Computed values

r2SCAN+rVV10 predicts that a random alloy of ZnIn₂Se₂Te₂ (I4̄, #82) has an average nearest-neighbor distance d(Zn–Se) of 2.48 Å, an average nearest-neighbor distance d(Zn–Te) of 2.64 Å, an average nearest-neighbor distance d(In–Se) of 2.62 Å and an average nearest-neighbor distance d(In–Te) of 2.79 Å. r2SCAN+rVV10 gives a random alloy of V₀.₀₆₂Ge₀.₉₃₈S (Pnma, #62) an average nearest-neighbor distance d(Ge–S) of 2.43 Å and an average nearest-neighbor distance d(V–S) of 2.46 Å. r2SCAN+U gives a random alloy of SrGe₀.₇₅V₀.₂₅O₃ (Pm3̄m, #221) an average nearest-neighbor distance d(V–O) of 1.94 Å and an average nearest-neighbor distance d(Ge–O) of 1.90 Å. r²SCAN predicts that a random alloy of Ti₃Ga₀.₂₅Ge₀.₇₅C₂ (P6₃/mmc, #194) has an average nearest-neighbor distance d(Ti–Ga) of 2.77 Å, an average nearest-neighbor distance d(Ti–Ge) of 2.76 Å, a mean separation between nearest-neighbor gallium atoms of 3.05 Å, an average nearest-neighbor distance d(Ga–Ge) of 3.06 Å and a mean separation between nearest-neighbor germanium atoms of 3.11 Å. r2SCAN+rVV10 gives a random alloy of Sr1.5Ca1.5SiO (Pnma) an average nearest-neighbor distance d(Sr–O) of 2.50 Å and an average nearest-neighbor distance d(Ca–O) of 2.39 Å. r2SCAN+rVV10 predicts that a random alloy of Zn₀.₁₁₄Cd₀.₈₈₆Te (F4̄3m, #216) has an average nearest-neighbor distance d(Cd–Te) of 2.82 Å and an average nearest-neighbor distance d(Zn–Te) of 2.66 Å. r²SCAN predicts that a random alloy of Ni₀.₇₅Cr₀.₂₅Si (P2₁3, #198) has a mean separation between nearest-neighbor chromium atoms of 2.77 Å, an average nearest-neighbor distance d(Cr–Ni) of 2.79 Å, an average nearest-neighbor distance d(Cr–Si) of 2.40 Å, a mean separation between nearest-neighbor nickel atoms of 2.74 Å and an average nearest-neighbor distance d(Ni–Si) of 2.41 Å. r2SCAN+rVV10 gives a random alloy of Sb₁.₈Bi₀.₂Te₃ (R3̄m, #166) an average nearest-neighbor distance d(Bi–Te) of 3.14 Å and an average nearest-neighbor distance d(Sb–Te) of 3.09 Å. r²SCAN predicts that a random alloy of Co0.5Rh1.5MnAl (Fm-3m) has an average nearest-neighbor distance d(Co–Mn) of 2.52 Å, an average nearest-neighbor distance d(Co–Al) of 2.55 Å, an average nearest-neighbor distance d(Rh–Mn) of 2.59 Å and an average nearest-neighbor distance d(Rh–Al) of 2.58 Å. r²SCAN gives a random alloy of Hf₂Si₀.₂₅Ni₀.₇₅ (I4/mcm, #140) an average nearest-neighbor distance d(Hf–Si) of 2.76 Å, an average nearest-neighbor distance d(Hf–Ni) of 2.74 Å, a mean separation between nearest-neighbor silicon atoms of 2.72 Å, an average nearest-neighbor distance d(Si–Ni) of 2.63 Å and a mean separation between nearest-neighbor nickel atoms of 2.58 Å. r2SCAN+rVV10 gives a random alloy of W₀.₂₃₈Zr₀.₇₆₂S₂ (P3̄m1, #164) an average nearest-neighbor distance d(Zr–S) of 2.56 Å and an average nearest-neighbor distance d(W–S) of 2.47 Å. r2SCAN+rVV10 gives a random alloy of Zr₀.₂₆₇Hf₀.₇₃₃S₃ (P2₁/m, #11) an average nearest-neighbor distance d(Hf–S) of 2.62 Å and an average nearest-neighbor distance d(Zr–S) of 2.64 Å. r²SCAN predicts that a random alloy of Zr₀.₃₇₅Hf₀.₆₂₅SiO₄ (I4₁/amd, #141) has an average nearest-neighbor distance d(Hf–O) of 2.19 Å and an average nearest-neighbor distance d(Zr–O) of 2.20 Å. r2SCAN+rVV10 predicts that a random alloy of HgS₀.₂₅₇Te₀.₇₄₃ (F4̄3m, #216) has an average nearest-neighbor distance d(Hg–Te) of 2.82 Å and an average nearest-neighbor distance d(Hg–S) of 2.59 Å. r²SCAN gives a random alloy of Co₀.₅₀₈Ir₀.₄₉₂ (Fm3̄m, #225) a mean separation between nearest-neighbor iridium atoms of 2.65 Å, an average nearest-neighbor distance d(Ir–Co) of 2.63 Å and a mean separation between nearest-neighbor cobalt atoms of 2.58 Å. r2SCAN+rVV10 predicts that a random alloy of Mo₀.₂₃₈Zr₀.₇₆₂S₂ (P3̄m1, #164) has an average nearest-neighbor distance d(Zr–S) of 2.56 Å and an average nearest-neighbor distance d(Mo–S) of 2.48 Å. r²SCAN gives a random alloy of MgBi₀.₂₁₄Ta₁.₇₈₆O₆ (P4₂/mnm, #136) an average nearest-neighbor distance d(Ta–O) of 1.99 Å and an average nearest-neighbor distance d(Bi–O) of 2.08 Å. r²SCAN gives a random alloy of BaIr₀.₅Fe₁.₅P₂ (I4/mmm, #139) an average nearest-neighbor distance d(Fe–P) of 2.29 Å and an average nearest-neighbor distance d(Ir–P) of 2.33 Å. r²SCAN gives a random alloy of V0.75Mn0.25B2 (P6/mmm) an average nearest-neighbor distance d(V–B) of 2.30 Å and an average nearest-neighbor distance d(Mn–B) of 2.30 Å.